At the r²SCAN level, Mg3PdPt2Ga3 [#189] shows an ε1 at 633 nm of -17 and a dielectric loss factor ε″ at 633 nm wavelength of 20.
According to r²SCAN, La3Au4Al2 [#12] has an ε1 at 633 nm of -6.3 and a dielectric loss factor ε″ at 633 nm wavelength of 15.
At the r²SCAN level, Ca2Pd3ZnAl4 [#115] shows an ε1 at 633 nm of -13 and a dielectric loss factor ε″ at 633 nm wavelength of 11.
According to r²SCAN, ZrFeRu2C [#123] has an ε1 at 633 nm of 19 and a dielectric loss factor ε″ at 633 nm wavelength of 27.